Calculated properties

alpha-SnS (Pnma) by optB88-vdW -> net moment per formula unit 0.00 μB
NaLa$_2$Th$_2$Pa (P$\bar{3}$m1) by r2SCAN -> net magnetic moment 0.00 μB/formula unit
SrNi$_2$C$_2$ (P4/mbm) by r2SCAN -> total magnetic moment per formula unit 0.00 μB
LiMn3(HPO4)2(PO4) (C2/c) by r2SCAN+U -> total spin moment 0.00 μB/formula unit